DFT results

Crystal, Symmetry, Method, Ratio of a-axis electrical conductivity to relaxation time at 600 K without doping [×10¹⁸ per Ω m s], Ratio of a-axis electrical conductivity to relaxation time at 900 K without doping [×10¹⁸ per Ω m s], Intrinsic electrical conductivity in the c direction divided by the relaxation time at 600 K [×10¹⁸ per Ω m s], Intrinsic electrical conductivity in the c direction divided by the relaxation time at 900 K [×10¹⁸ per Ω m s]
KSnAs, P63mc, HSE06+SOC, 0.00070, 0.022, 0.00086, 0.029